Computed values

- LaTaN2O (Fmmm): vdW-DF-cx harmonic average of the effective mass of holes over crystal directions 0.295 mₑ
- Mg2TeSe (Cm, monoclinic), Se self-interstitial (Se_{i}): r2SCAN+rVV10 with HSE06 band edges N_unpaired (q = +2) 0.00, N_unpaired (q = 0) 0.00, N_unpaired (q = -1) 1, N_unpaired (q = -2) 0.00
- MgCdCuInSe4 (Cm, monoclinic): HSE06 calculated bandgap energy 0.93 eV
- Ca3Ce2TiAs6 (C2/m, monoclinic): r2SCAN mh* along a 0.81 mₑ, hole effective mass along [010] 0.82 mₑ, effective hole mass along the ab-plane normal 1.3 mₑ